We ran r²SCAN on LiCaAlF6 (LiCAF) and found that its shear modulus is 39.0 GPa, its E is 99.7 GPa, its Poisson's ratio ν is 0.28, its ρ_calc is 3.00 g cm⁻³, its K is 74.7 GPa and its universal anisotropy is 1.1. When it is measured, the Young's modulus is 96 GPa (trigonal, 300 K) and the density is 2.99 g/cm³ (trigonal, 300 K).

We ran HSE06 on an interstitial hydrogen atom in cadmium zinc selenide Cd2ZnSe3 (space group Imm2, #44) (remark: further charges may be stable) and found that its trap level Et − Ev (+/-) is 1.68 eV and its trap depth Ec − Et (+/-) is 0.03 eV.

When Co(H2PO2)Cl·H2O (space group Pbca) is calculated with r2SCAN+U+rVV10, the antiferromagnetic ordering temperature is 4.9 K, the mean-field ordering temperature is 15 K, the Weiss temperature θW is -8.4 K, the width of the magnon spectrum is 3.1 meV and the maximum magnon propagation speed is 0.90 km s⁻¹.

We ran r2SCAN+rVV10 with HSE06 band edges on a selenium-on-bismuth antisite in lanthanum bismuth selenide LaBi3Se6 (space group P2_1/m, #11) (Wyckoff site 2e at 0.97, 0.25, 0.69, growth conditions giving the lowest defect formation energy) (remark: further charges may be stable) and found that its formation energy for EF in the middle of the band gap is 2.31 eV.

When pyrite-type MnS2 is calculated with PBEsol, the polycrystalline shear modulus G is 110 GPa, the isotropic Young's modulus is 270 GPa, the Poisson coefficient ν in the isotropic approximation is 0.224, the C11 is 389 GPa, the C12 is 50.3 GPa and the C13 is 50.3 GPa.

We ran Eliashberg theory (on r2SCAN's linear response, with PBEsol's spin-orbit correction) on the tungsten nickel boride W2NiB2 (space group Immm, #71) and found that its r2SCAN electronic specific heat coefficient γ, including any spin-orbit correction is 3.43 mJ/(mol K²), its anisotropic Eliashberg Tc (r2SCAN, with any spin-orbit correction) is 0.0 K, its electron-phonon coupling strength from r²SCAN with any correction for spin-orbit interaction is 0.23, its isotropic Eliashberg Tc (r2SCAN, SOC-corrected where applicable) is 0.0 K, its product λ⟨ω²⟩ of EPC constant and mean square phonon frequency is 320.9 meV² and its logarithmic moment ω_log of the Eliashberg spectral function at the r2SCAN level, after any spin-orbit correction is 26.1 meV.

We ran PBEsol on B2 NiAl (space group Pm-3m) (+3% shear strain between [110] and [001]) and found that its lowest zone-centre optic mode frequency (negative when imaginary) is 283.4 cm^-1.

When the scandium gallium silicide Sc2GaSi2 (space group P4/mbm, #127) is calculated with r²SCAN, the Vzz(Sc) is 2.54 ×10²¹ V/m², the Sc-site field-gradient asymmetry parameter is 0.58, the magnitude of e²qQ/h at the Sc site is 13.5 MHz, the frequency of the uppermost Sc NQR line is 2.80 MHz, the Vzz(Ga) is -2.60 ×10²¹ V/m² and the Ga-site field-gradient asymmetry parameter is 0.00.

We ran HSE06 on the strontium palladium bismuth antimonide Sr4Pd8Bi3Sb (space group Fmm2, #42) ((010)-plane biaxial strain: +3%) and found that its computed energy band gap is 0.00 eV.

When BiSbTe2S (space group R3m, #160) is calculated with r2SCAN + SOC (remark: The undoped crystal's own electrons and holes change the coefficient by 10 μV/K or more up to 10¹⁸ per cm³ at 300 K, up to 10¹⁹ at 600 K and up to 10²⁰ at 900 K, and the second set's often at heavier doping and lower temperature too. Those values hang on the gap, and on giving electrons and holes the same relaxation time. r2SCAN usually makes a gap too narrow. HSE06 gives these bands a gap of 0.05 eV), the undoped Seebeck coefficient at room temperature is -52 μV K⁻¹.

We ran r²SCAN on the V-Co compound VCo7 (space group Fm-3m, #225) and found that its atomic volume is 11.0 Å³ per atom.

We ran r²SCAN on TaRhTe2 (space group P2/c) and found that its formation energy per atom is -0.43 eV/atom.